At the hybrid DFT (HSE06) level, LiCd2GaS4 (space group I-42m) (-3% biaxial strain in the (001) plane) (remark: doubtful: two programs disagree under PBEsol) shows a shortest S nearest-neighbour distance of 2.286 Å.